With DFT-r2SCAN, we obtain for orthorhombic Zr3Ir2PdZnGa2 (Amm2, #38) a shear modulus μ of 59.7 GPa, a Young's modulus of 160 GPa, a Poisson's coefficient ν of 0.34, a density of 10.4 g cm⁻³, a K of 160 GPa and a universal elastic anisotropy index of 1.5.